Compound; Symmetry; Theory; DMC atomization energy per atom [eV/atom]
SrSiN2; Cmce; diffusion Monte Carlo on cohesion (with LDA's fixed nodes); 5.42
BaP3; P21/c; diffusion Monte Carlo on cohesion (with LDA's fixed nodes); 3.76